Calculated properties

lithium scandium pyrophosphate in P2<sub>1</sub> was studied in r2SCAN, where its phonon free energy at 50 K equals 94 meV per atom, its phonon free energy at 100 K equals 93 meV per atom, its phonon free energy at 200 K equals 87 meV per atom, its phonon free energy at 298 K equals 74 meV per atom, its phonon free energy at 600 K equals 5 meV per atom and its phonon free energy at 1000 K equals -138 meV per atom.